DFT results

Formula  Symmetry  Theory  Remark  Result
V7Ge  Pm-3, No. 200  r2SCAN+rVV10  -  cell volume (Z = 1) 105.7 Å³
ThTiAsH  P4/nmm, No. 129  r²SCAN  -  cell volume (8 atoms) 138.7 Å³; volume per atom 17.34 Å³
C17H17BrO4  P-1, No. 2  r2SCAN+rVV10  -  cell volume 773.0 Å³; number of formula units Z 2; volume per atom 9.910 Å³
CaPb2SnTe4  P4/mmm  GGA-PBEsol  -  cell volume 260.2 Å³; number of atoms in the cell 8
Ca4Pd7As6  Im-3m, No. 229  r²SCAN  -  cell volume 623.6 Å³; number of atoms in the cell 34; volume per atom 18.34 Å³
ZrTiMn4  F-43m, No. 216  GGA-PBEsol  -  cell volume 313.5 Å³; number of formula units Z 4
CaMn7O12  Im-3  PET-OMat-S (machine-learned potential)  not the ground state  cell volume 420.9 Å³; number of atoms in the cell 40; volume per atom 10.52 Å³
MgInVO4  P41  r2SCAN+U  -  cell volume 328.7 Å³; number of atoms in the cell 28